Calculated properties

manganese ruthenium oxide (MnRuO4) [I41md] (T = 600 K) was studied in r2SCAN+U, where its κ_lat equals 12 W/m-K, its lattice thermal conductivity κl in the absence of isotopic disorder equals 13 W/m-K, its κ_lat (grain size 100 nm) equals 8.9 W/m-K, its lattice thermal diffusivity equals 3.3 mm²/s, its ρc_v equals 3.77 MJ/(m³ K) and its anharmonic linewidth/frequency (heat-capacity-weighted, %) equals 1.8. Within r2SCAN with HSE06 band edges, an oxygen monovacancy (VO) in AgAlGe2O6 [C2/c] (at (0.12, 0.11, 0.69), Wyckoff 8f, μi from equilibrium with the crystal's decomposition phases) (remark: further charges may be stable) is found to have a defect formation energy of the 0 charge state for EF at the valence band edge of 2.86 eV. potassium lutetium fluoride (KLu3F10) [Fm-3m] was studied in r2SCAN0, where its calculated direct gap Eg^dir equals 10.37 eV, its calculated E_gap with SO coupling equals 10.24 eV, its density equals 6.92 g cm⁻³ and its energy relative to competing phases equals -10 meV/atom. MnO8P2Zn2 [P21/c] (T = 300 K) was studied in r2SCAN+U, where its median mean free path of heat-carrying phonons equals 10 nm, its median velocity of the phonons responsible for heat conduction equals 2.4 km s⁻¹ and its thermal-conductivity-weighted median phonon lifetime equals 4.1 ps. Within r2SCAN, Br2CuOY [P4/nmm] is found to have a mean atomic volume of 21.9 Å^3/atom. Cs2MnP2O7 [Pnma] was studied in r2SCAN+U, where its elastic modulus c11 equals 46.5 GPa, its elastic modulus c12 equals 20.2 GPa, its elastic modulus c13 equals 19.5 GPa, its elastic modulus c22 equals 104 GPa, its elastic modulus c23 equals 23.2 GPa and its elastic modulus c33 equals 45.4 GPa. Within r2SCAN+U, strontium nickel palladium oxide (SrNiPdO4) [Imma] is found to have an E_f of -1.48 eV atom⁻¹. Within PBEsol, intermetallic SrAu2Zn3 [P6/mmm] is found to have a magnetic moment of 0.00 μB/atom. Within r2SCAN+rVV10, C14H12N2O [P-1] is found to have a calculated direct gap Eg^dir of 2.78 eV. strontium niobium oxide (SrNbO3) [Imma] was studied in r2SCAN, where its E_f equals -3.09 eV atom⁻¹. Within rVV10, Xe [Fm-3m] is found to have an average electron effective mass of 0.35 m_0. ScZrIrPt [F-43m] was studied in r2SCAN, where its elastic shear modulus equals 32.0 GPa, its elastic modulus (E) equals 90.5 GPa, its ν equals 0.41, its density equals 12.2 g cm⁻³, its bulk modulus equals 173 GPa and its universal anisotropy index A^U equals 3.0. Within r2SCAN, Cl on O's site next to interstitial H in alpha-Al2O3 [R-3c] is found to have a trap level Et − Ev (+2/0) of 4.33 eV. intermetallic Ir4GaAl2 (001) [I4/mmm] was studied in r2SCAN, where its workfunction equals 4.52 eV. Sc2HfNbN4 [P2/m] was studied in r2SCAN, where its incompressibility equals 255 GPa. Within r2SCAN+U+rVV10, BrCl3Mo [P-1] is found to have an average Bader volume per Mo atom of 13.0 Å³, an average Bader volume per Br atom of 30.5 Å³ and an average Bader volume per Cl atom of 28.5 Å³. P-4m2 InGaP2(001) [zincblende (100)] covered by I-42d MgSiAs2(001), fit 3 was studied in r2SCAN+rVV10 with HSE06 band edges (remark: not checked against measurements), where its ΔEv (film relative to the substrate) equals 0.09 eV and its ΔEc (film relative to the substrate) equals 0.06 eV. Within r2SCAN, ZrNbAg2Ge4 [P4mm] is found to have a bare plasma frequency ωpl of 3.18 eV, an rms Fermi velocity ⟨v_F²⟩^(1/2) of 5.20 ×10⁵ m/s, a λ × ρ0 of 27.5 ×10⁻¹⁶ Ω m², a smallest principal plasma frequency of 2.16 eV, a maximum plasma frequency of 3.58 eV and a resistivity–mean free path product along the best axis of 21.9 ×10⁻¹⁶ Ω m². Within r2SCAN, chalcopyrite CuGaSe2 is found to have an incompressibility of 70 GPa. Experiment gives CuGaSe2 (I-42d) a bulk modulus of 71 GPa (chalcopyrite). O13Re2S2 [Pba2] was studied in r2SCAN+rVV10, where its elastic modulus c11 equals 37.2 GPa, its elastic modulus c12 equals 16.5 GPa, its elastic modulus c13 equals 12.2 GPa, its elastic modulus c22 equals 74.6 GPa, its elastic modulus c23 equals 14.4 GPa and its elastic modulus c33 equals 25.6 GPa. The 193Ir Mössbauer spectrum of titanium iridium bismuth arsenide (Ti2Ir2BiAs) [Pm] was studied in r2SCAN, where its mean IS (vs. metallic Ir) equals 0.51 mm/s. Ba2ClH2IO2 [P3m1] was studied in r2SCAN shifted to the HSE06 gap, where its threshold energy for direct absorption of 1 per micrometer equals 5.56 eV, its calculated blueshift of the absorption onset from the bandgap equals 0.86 eV, its threshold energy for direct absorption of 10 per micrometer equals 5.71 eV, its α_dir(589 nm) equals 0.00 per μm and its photovoltaic efficiency limit of a 0.5 μm film from direct optical transitions equals 0.0 %. Within r2SCAN, calcium copper silicide (Ca2Cu2Si3) [Cmcm] is found to have a L* value of 70, a CIELAB a* of -1, a colour coordinate b* of -7 and a chroma C* of 7. The 99Ru Mössbauer spectrum of Ta3RuN [Cmcm] was studied in r2SCAN, where its Ru Mössbauer shift δ (w.r.t. Ru metal) equals 0.11 mm/s, its Ru quadrupole coupling constant equals -0.71 mm/s, its Ru-site Vzz equals -9.20 ×10²¹ V/m² and its Ru quadrupolar asymmetry parameter ηQ equals 0.81.